| compound | space group | theory | hull distance [meV/atom] | energy of cohesion [eV atom⁻¹] | density of states at the Fermi level [per eV per atom] | bare Sommerfeld coefficient [mJ/(mol K²)] | ρ [g/cm^3] | ΔH$_f$ (incl. SOC) [eV atom⁻¹] |
|---|---|---|---|---|---|---|---|---|
| Rh$_4$PtB$_2$ | Ima2, orthorhombic | DFT (r2SCAN) | 91 | 5.89 | 0.99 | 16.38 | 12.2 | -0.199 |